According to r2SCAN meta-GGA, orthorhombic Sc7SiS5 in Cmcm, No. 63 has an adhesion work on the Mg(0001) surface (r2SCAN meta-GGA) of 0.98 J/m2 and a Wad/W_coh with Mg(0001) (r2SCAN) of 0.805.